Calculated properties

rev-vdW-DF2 gives a freestanding sheet of WS3 [P4/ncc] (1L) a cleavage energy of 0.3 J/m².